Calculated properties

monoclinic TlBiSnS₃ in #11 was studied in r²SCAN shifted to the HSE06 gap+SOC, where its refractive index at 589 nm (along b) equals 4.38, its refractive index at 589 nm (at 35° from c) equals 4.20 and its refractive index at 589 nm (at 30° from a) equals 4.50.

Ir on Zr's site in amorphous ZrO2 (mean over sites) was studied in DFT-HSE06 (remark: this method failed its lab check; a learned potential made the glass), where its transition level above valence band (-2/-3) equals 3.49 eV, its transition level below conduction band (-2/-3) equals 1.72 eV, its transition level above valence band (+1/-1) equals 2.14 eV, its transition level below conduction band (+1/-1) equals 3.07 eV, its transition level above valence band (-1/-3) equals 3.53 eV and its transition level below conduction band (-1/-3) equals 1.68 eV.

N_O in monoclinic Mg₃ZnO₄ in #8 (Wyckoff position 2a (0.3, 0, 0.3)) was studied in r²SCAN with HSE06 band edges, where its emission width at 300 K (hole capture at charge -1) equals 0.57 eV.

Within DFT-r2SCAN, tetragonal SmBi₂O₄Br in #123 is found to have a nearest neighbours (Bi–O) of 2.24 Å, a nearest neighbours (Sm–O) of 2.43 Å and a nearest neighbours (Bi–Br) of 3.50 Å.